DFT-r2SCAN predicts that Ge2 Li4 N6 Sr3 (C2/m) has a magnetic moment of 0.00 μB per formula unit.

DFT-r2SCAN predicts that Al1 Si2 Zr2 (P4/mbm) has a magnetic moment of 0.00 μB per formula unit.

B3LYP predicts that Ce3Ga3Ge2O10S3 (P-62c) has a magnetic moment of 3.00 μB per formula unit.

r2SCAN+U predicts that NaCeMo$_2$O$_8$ (sodium cerium double molybdate) (I$\bar{4}$) (remark: the magnetic order is undecided) has a magnetic moment of 1.00 μB per formula unit.

DFT (LDA) gives In1 Mg2 Pd1 (F$\bar{4}$3m) a magnetic moment of 0.00 μB per formula unit.

DFT-HSE06 gives Ag2 Te3 Zr1 (C2/m) a magnetic moment of 0.00 μB per formula unit.

DFT-r2SCAN predicts that Au1 Cu1 Hf2 In2 (P$\bar{4}$m2) has a magnetic moment of 0.00 μB per formula unit.

r2SCAN+U gives CaMnTi(PO4)3 (Cc) a magnetic moment of 4.00 μB per formula unit.

r2SCAN+rVV10 gives Nd2GeSe (P4/mmm) (remark: 4f moments left out) a magnetic moment of 0.00 μB per formula unit.

optB86b-vdW gives tetragonal lanthanum oxide chloride a magnetic moment of 0.00 μB per formula unit.

DFT-r2SCAN gives Ca1 Cu2 O4 (I4$_1$/a) a magnetic moment of 0.00 μB per formula unit.

rev-vdW-DF2 gives B6 Ta2 W1 (P6/mmm) a magnetic moment of 0.00 μB per formula unit.

DFT (LDA) predicts that Fe1 O6 Sb2 (P$\bar{3}$1c) (remark: another spin order may be lower) has a magnetic moment of 4.18 μB per formula unit.

DFT-PBEsol predicts that Li2B4N5H (Pnma) has a magnetic moment of 0.00 μB per formula unit.

DFT-r2SCAN gives YMnCo (I41md) a magnetic moment of 0.00 μB per formula unit.

DFT-r2SCAN gives Cs1 Eu1 Nb2 O7 (Pmm2) a magnetic moment of 6.00 μB per formula unit.

DFT-r2SCAN predicts that LiMnO$_2$ (lithium manganese dioxide) (C2) has a magnetic moment of 4.0 μB per formula unit.

SCAN+rVV10 predicts that Cr1 Hf4 W1 (P4/mmm) (remark: another spin order may be lower) has a magnetic moment of 2.96 μB per formula unit.

DFT-HSE06 gives Cd11Si4O18F2 (P4mm) a magnetic moment of 0.00 μB per formula unit.

DFT-r2SCAN gives Cs1 Pt2 Si2 (I4/mmm) a magnetic moment of 0.00 μB per formula unit.

rev-vdW-DF2 predicts that Ba3 Cu3 Si2 (R$\bar{3}$m) has a magnetic moment of 0.00 μB per formula unit.

r2SCAN+rVV10 gives Bi1 Si1 Te3 (R$\bar{3}$) a magnetic moment of 0.00 μB per formula unit.

DFT-r2SCAN gives Pt8 Zn1 (R$\bar{3}$) a magnetic moment of 0.00 μB per formula unit.

DFT-PBE gives BaPbRu2O6 (P4/nbm) (remark: another spin order may be lower) a magnetic moment of 3.03 μB per formula unit.

DFT-r2SCAN gives B16 Cu1 P16 Si31 (C2) (remark: the magnetic order is undecided) a magnetic moment of 0.6 μB per formula unit.

DFT-r2SCAN predicts that Ag2HgGeSe2S2 (Pc) has a magnetic moment of 0.00 μB per formula unit.

TPSS gives Ag2 Al1 Co1 (P3m1) (remark: doubtful; another spin order may be lower) a magnetic moment of 1.22 μB per formula unit.

DFT-r2SCAN gives S1 Si3 Th4 (Cmmm) a magnetic moment of 0.00 μB per formula unit.

DFT-r2SCAN gives Ca2 Ga2 S3 Se2 (P$\bar{3}$m1) a magnetic moment of 0.00 μB per formula unit.

r2SCAN+U predicts that Cr1 F1 O4 S1 (I$\bar{4}$) has a magnetic moment of 0.00 μB per formula unit.

DFT-r2SCAN gives K1 La1 Nb2 O7 (Amm2) a magnetic moment of 0.00 μB per formula unit.

DFT-r2SCAN predicts that ThFeCo4 (P-6m2) has a magnetic moment of 8.30 μB per formula unit.